CaIr2P2 (space group P3221) by r²SCAN -> conventional cell volume 267.4 Å³, number of formula units Z 3
Ag9Pt (space group P4/mmm) by GFN1-xTB (tight binding) -> conventional cell volume 186.9 Å³, number of atoms in the cell 10
Ta2RuAl (space group I4/mmm) by r²SCAN -> conventional cell volume (Z = 2) 128.4 Å³
MgFeCo2 (space group Fm-3m) by r²SCAN -> conventional cell volume 194.9 Å³, number of formula units Z 4, volume per atom 12.18 Å³
KLiWCl6 (space group F-43m) by PBEsol -> conventional cell volume (36 atoms) 866.4 Å³
VRuPtAu (space group Pmmm) by r²SCAN (remark: doubtful) -> conventional cell volume 59.74 Å³, number of formula units Z 1, volume per atom 14.94 Å³
YRh2B2C (space group Fmmm) by r²SCAN -> conventional cell volume 293.8 Å³, number of formula units Z 4, volume per atom 12.24 Å³
Mn2Fe2PdNi3 (space group C2/m) by PBEsol -> conventional cell volume 184.8 Å³, number of atoms in the cell 16, volume per atom 11.55 Å³
NaInSe2 (space group R-3m) by PBEsol -> conventional cell volume (hexagonal axes) 285.7 Å³, number of atoms in the cell 12, volume per atom 23.80 Å³
Zr3HfCu2 (space group P4/mmm) by optPBE-vdW -> conventional cell volume 116.1 Å³, number of formula units Z 1, volume per atom 19.35 Å³
Sc4RuCu2 (space group R-3m) by r²SCAN -> conventional cell volume (hexagonal axes) 392.1 Å³, number of formula units Z 3
EuPd2Sn2 (space group P4/nmm) by PBEsol -> conventional cell volume (Z = 2) 220.0 Å³
BaRhO6Cl (space group P312) by PBEsol (remark: doubtful: two programs disagree under PBEsol) -> conventional cell volume (9 atoms) 123.5 Å³
BaAl3Si (space group I4mm) by PET-MAD-S 1.6 (machine-learned potential) -> conventional cell volume 222.8 Å³, number of atoms in the cell 10, volume per atom 22.28 Å³
CuAlO2 (space group C2/m) by PBEsol -> conventional cell volume 79.41 Å³, number of atoms in the cell 8
Li3Mg5 (space group Im-3m) by MEAM (force field) -> conventional cell volume 337.9 Å³, number of atoms in the cell 16
BaBe2P2 (space group P-3m1) by PET-OMat-S (machine-learned potential) -> conventional cell volume 95.11 Å³, number of atoms in the cell 5
Fe2PdI8 (space group C2/m) by r²SCAN+U+rVV10 -> conventional cell volume (22 atoms) 845.7 Å³, volume per atom 38.44 Å³
Zn5HgSe3Te3 (space group P3m1) by Stillinger-Weber (force field) -> conventional cell volume 316.3 Å³, number of atoms in the cell 12
half-Heusler NbCoSb by PBE -> conventional cell volume (12 atoms) 213.1 Å³, volume per atom 17.76 Å³
InTaO3F2 (space group Pmma) by HSE06 -> conventional cell volume 192.1 Å³, number of atoms in the cell 14
ZrPdAl (space group P-62m) by r²SCAN -> conventional cell volume 159.3 Å³, number of atoms in the cell 9
In4GaAs5 (space group Imm2) by SOGGA11 -> conventional cell volume 553.0 Å³, number of formula units Z 2
TiNb3Pd12 (space group P-3m1) by PBEsol -> conventional cell volume (16 atoms) 238.2 Å³, volume per atom 14.88 Å³